At the r²SCAN level, Er3Si5 on Si(110), with segregated Se shows an interface energy of 0.04 J/m^2.

According to r²SCAN, IrSn2 on InGaP2(001) has an interface energy of 0.75 J/m^2.

According to r²SCAN, the TaPd2–β-Ga2O3(100) interface has an interface energy of 0.28 J/m^2.

At the r²SCAN level, Cr on Ga2AsSb(001) shows an interface energy of 1.61 J/m^2.

At the r²SCAN level, the CaSi–Si(001) interface, with Sb segregated at the interface shows an interface energy of 0.47 J/m^2.

According to r²SCAN, ScSi on ZnSe(110) has an interface energy of -0.639 J/m^2.

According to r²SCAN, the PtCoO2–6H-SiC(0001) interface has an interface energy of -6.18 J/m^2.

According to r²SCAN, Er5Ga3 on H-terminated diamond(110) has an interface energy of 0.32 J/m^2.

At the r²SCAN level, the PdCoO2–AlP(001) interface shows an interface energy of -3.05 J/m^2.

According to r²SCAN, La on Cd2SeTe(110) has an interface energy of -4.26 J/m^2.

At the r²SCAN level, LaNi5 on 4H-SiC(000-1) shows an interface energy of 1.12 J/m^2.

At the r²SCAN level, the NiSi–AlGaSb2(001) interface shows an interface energy of 1.18 J/m^2.

According to r²SCAN, the TaRu–GaN(10-10) interface has an interface energy of 0.63 J/m^2.

At the r²SCAN level, the Re–GaAs(001) interface shows an interface energy of 1.68 J/m^2.

According to r²SCAN, the TiAl2–β-Ga2O3(100) interface has an interface energy of -2.13 J/m^2.